NaLi2AcBi2 [P-3m1]
functional: r2SCAN+rVV10 shifted to the HSE06 gap
refractive index at long wavelengths: 3.46
electronic permittivity: 12.0
refractive index at 589 nm: 4.28
birefringence at long wavelengths: 0.001
birefringence at 589 nm: 0.665
onset of direct absorption at 1 per μm: 1.39 eV

lithium cuprate [#12]
functional: r2SCAN shifted to the HSE06 gap
refractive index at long wavelengths: 1.91
electronic permittivity: 3.63
refractive index at 589 nm: 1.97
birefringence at long wavelengths: 0.321
birefringence at 589 nm: 0.398
Abbe number: 19

PbAc2NiO6 [C2/m]
functional: r2SCAN+U shifted to the HSE06 gap
refractive index at long wavelengths: 2.20
electronic permittivity: 4.85
refractive index at 589 nm: 2.29
birefringence at long wavelengths: 0.046
birefringence at 589 nm: 0.050
onset of direct absorption at 1 per μm: 3.34 eV

As2Se2Cl [P-1]
functional: r2SCAN+rVV10 shifted to the HSE06 gap
refractive index at long wavelengths: 2.63
electronic permittivity: 6.94
refractive index at 589 nm: 3.02
birefringence at long wavelengths: 0.252
birefringence at 589 nm: 0.442
onset of direct absorption at 1 per μm: 2.30 eV

Ta2S3 [P6322]
functional: r2SCAN shifted to the HSE06 gap
refractive index at long wavelengths: 3.94
electronic permittivity: 15.5
refractive index at 589 nm: 4.44
birefringence at long wavelengths: 0.046
birefringence at 589 nm: 0.410
onset of direct absorption at 1 per μm: 1.02 eV

Yb3AuO6 [#2]
functional: r2SCAN shifted to the HSE06 gap
refractive index at long wavelengths: 2.09
electronic permittivity: 4.35
refractive index at 589 nm: 2.14
birefringence at long wavelengths: 0.245
birefringence at 589 nm: 0.274
Abbe number: 27

ThFe4P12 [#204]
functional: r2SCAN shifted to the HSE06 gap
refractive index at long wavelengths: 4.18
electronic permittivity: 17.5
refractive index at 589 nm: 5.39
onset of direct absorption at 1 per μm: 2.08 eV
theoretical onset above band gap: 1.00 eV
onset of direct absorption at 10 per μm: 2.25 eV

PbTh(AsO4)2 [C2/m]
functional: r2SCAN shifted to the HSE06 gap
refractive index at long wavelengths: 1.84
electronic permittivity: 3.38
refractive index at 589 nm: 1.87
birefringence at long wavelengths: 0.081
birefringence at 589 nm: 0.085
Abbe number: 37

Ca2TaN3 [#64]
functional: r2SCAN shifted to the HSE06 gap
refractive index at long wavelengths: 2.37
electronic permittivity: 5.63
refractive index at 589 nm: 2.50
birefringence at long wavelengths: 0.091
birefringence at 589 nm: 0.068
Abbe number: 13

K3Ce2ScSe6 [C2/m]
functional: r2SCAN+rVV10 shifted to the HSE06 gap
refractive index at long wavelengths: 2.10
electronic permittivity: 4.42
refractive index at 589 nm: 2.17
birefringence at long wavelengths: 0.114
birefringence at 589 nm: 0.135
Abbe number: 21

CaIn2Te4 [#87]
functional: r2SCAN+rVV10 shifted to the HSE06 gap
refractive index at long wavelengths: 2.79
electronic permittivity: 7.76
refractive index at 589 nm: 3.22
birefringence at long wavelengths: 0.270
birefringence at 589 nm: 0.385
onset of direct absorption at 1 per μm: 2.58 eV

Rb3Ce2TbS6 [#12]
functional: r2SCAN+rVV10 shifted to the HSE06 gap
refractive index at long wavelengths: 2.00
electronic permittivity: 3.99
refractive index at 589 nm: 2.05
birefringence at long wavelengths: 0.087
birefringence at 589 nm: 0.102
Abbe number: 23